| Formula | Space group | Case | Functional | Result |
|---|---|---|---|---|
| BiInO$_{3}$ (bismuth indate) | R3c | - | HSE06 | net magnetization 0.00 μB per atom |
| In$_{2}$S$_{3}$ (indium sulfide) | Imm2 | conduction-band electrons | r2SCAN + SOC | thermopower S with 1e+18 carriers/cm³ at 600 K -390 μV K⁻¹; thermopower S with 1e+19 carriers/cm³ at 600 K -201 μV K⁻¹; thermopower S with 1e+20 carriers/cm³ at 600 K -67 μV K⁻¹ |
| Au$_{4}$Ba$_{3}$Sn$_{2}$ | C2/m | - | r²SCAN | total spin magnetic moment with spin-orbit coupling 0.44 μB per formula unit |
| tetragonal HgCdTe$_{2}$(100) [zincblende (110)]/cubic CdS(110) interface | - | - | r2SCAN+rVV10 with HSE06 band edges | barrier height for holes going from HgCdTe$_{2}$ to CdS 1.15 eV; barrier height for electrons going from CdS to HgCdTe$_{2}$ -0.525 eV |